TaBO4 (I41/amd), temperature: 300; hybrid DFT (HSE06); lattice thermal conductivity in its best direction at 300 K by the Boltzmann equation in HSE06: 55.82 W/(m K); mean lattice thermal conductivity with one isotope of each element at 300 K by the Boltzmann equation in HSE06: 48.64 W/(m K); share of the heat-carrying phonons' scattering that is by four-phonon collisions at 300 K by the Boltzmann equation in HSE06: 2.4 %; free path beyond which half of the heat is carried at 300 K by the Boltzmann equation in HSE06: 200.0 nm; lattice thermal conductivity along a at 300 K by the Boltzmann equation in HSE06: 44.79 W/(m K); lattice thermal conductivity along b at 300 K by the Boltzmann equation in HSE06: 44.79 W/(m K)